{"formula": "wurtzite-derived BeCN2", "xc": "r2SCAN", "theoretical density [g/cm³]": 3.32, "signed distance to the hull of all other phases (positive above) [meV atom⁻¹]": 127, "energy of cohesion [eV atom⁻¹]": 5.72}
{"formula": "Sr3Ga2Si2", "sg": "Immm", "xc": "r2SCAN", "theoretical density [g/cm³]": 4.04, "signed distance to the hull of all other phases (positive above) [meV atom⁻¹]": -14, "energy of cohesion [eV atom⁻¹]": 3.50, "density of states at the Fermi energy [per eV per atom]": 0.27}
{"formula": "CaNiF4", "sg": "C2/c", "xc": "r2SCAN+U", "theoretical density [g/cm³]": 3.48}
{"formula": "Fe0.67B0.27Ta0.06 metallic glass", "xc": "r2SCAN", "remark": "a learned potential made the glass", "density (d) [g/cm³]": 8.205, "average atomic coordination": 12.07, "average bond length d_avg [angstrom]": 2.459, "energy of formation [eV atom⁻¹]": -0.020}
{"formula": "BePd2S3", "sg": "P-4m2", "xc": "r2SCAN", "theoretical density [g/cm³]": 5.07, "signed distance to the hull of all other phases (positive above) [meV atom⁻¹]": 13, "energy of cohesion [eV atom⁻¹]": 4.17}
{"formula": "Mn2VS3", "sg": "Pbcm", "xc": "r2SCAN+rVV10", "theoretical density [g/cm³]": 4.35, "signed distance to the hull of all other phases (positive above) [meV atom⁻¹]": 3, "energy of cohesion [eV atom⁻¹]": 4.69}
{"formula": "Ba8Zr8O23", "sg": "P4/mmm", "case": "non-spin-polarized", "xc": "r2SCAN", "theoretical density [g/cm³]": 6.13, "energy of cohesion [eV atom⁻¹]": 6.77}
{"formula": "LuBi3O6", "sg": "R-3", "xc": "r2SCAN", "theoretical density [g/cm³]": 8.83, "signed distance to the hull of all other phases (positive above) [meV atom⁻¹]": 67, "energy of cohesion [eV atom⁻¹]": 4.68}
{"formula": "Ta2WSiC4", "sg": "P3m1", "xc": "r2SCAN", "theoretical density [g/cm³]": 10.02, "mean nearest-neighbour distance [angstrom]": 1.979, "a-axis length [angstrom]": 3.254, "c [angstrom]": 11.24, "mean W-site bond distance (CN = 4) [angstrom]": 2.064}
{"formula": "Ni3ZnC", "sg": "Pm-3m", "case": "-0.8% equibiaxial strain in (001)", "xc": "r2SCAN", "theoretical density [g/cm³]": 8.182, "mean nearest-neighbour distance [angstrom]": 2.009, "min. Zn–1NN distance [angstrom]": 2.618, "longest Zn bond length in the first coordination shell [angstrom]": 2.636, "strain perpendicular to the (001) plane [%]": 0.573}
{"formula": "BiInS2", "sg": "P21/m", "xc": "r2SCAN+rVV10", "theoretical density [g/cm³]": 6.10, "signed distance to the hull of all other phases (positive above) [meV atom⁻¹]": 23, "energy of cohesion [eV atom⁻¹]": 3.39, "density of states at the Fermi energy [per eV per atom]": 0.01}
{"formula": "MgScSbO5", "sg": "C2/c", "xc": "r2SCAN+rVV10", "theoretical density [g/cm³]": 4.94, "signed distance to the hull of all other phases (positive above) [meV atom⁻¹]": 114, "energy of cohesion [eV atom⁻¹]": 5.52}